Ag3(CO3)2 [P-1] by HSE06 -> unit cell volume 165.8 Å³, number of formula units Z 1, volume per atom 15.07 Å³
RaBeCl4 [I41/a] by r2SCAN+rVV10 -> unit cell volume 633.8 Å³, number of atoms in the cell 24
Hg3S2Se [P3m1] by Stillinger-Weber (force field) -> unit cell volume 156.4 Å³, number of formula units Z 1
SiC (silicon carbide) [P-6m2] by GFN1-xTB (tight binding) -> unit cell volume (2 atoms) 19.55 Å³
rutile osmium dioxide by vdW-DF-C09 -> unit cell volume 63.72 Å³, number of formula units Z 2, volume per atom 10.62 Å³
Y4Au3Li [P4/mmm] by r2SCAN -> unit cell volume 190.1 Å³, number of atoms in the cell 8, volume per atom 23.76 Å³
Y4AsC2Se [P2/m] by PBEsol -> unit cell volume 155.9 Å³, number of atoms in the cell 8
TbNi2P2 [I4/mmm] by r2SCAN -> unit cell volume 139.5 Å³, number of formula units Z 2